Simulation summary

Formula	Space group	Case	Functional	Adsorption energy of whole CH4 in r2SCAN [eV]
AlTaO₄	P-42₁m	(001) surface	r²SCAN	-0.10
Ba₅Ga₅Sn	P-6m2	(0001) surface	r²SCAN	-0.12